| formula | space group | system | functional | result |
|---|---|---|---|---|
| BeZn3S4 | P-43m | +0.8% uniaxial strain along [001] | DFT (LDA) | E(ε) − E(0) 0.264 meV atom⁻¹; uniaxial tensile stress (negative in compression) 0.611 GPa |
| Ti2Ni2SnSb | R3m | - | DFT-r2SCAN | density of states at the Fermi level with spin-orbit coupling 0.57 per eV per atom |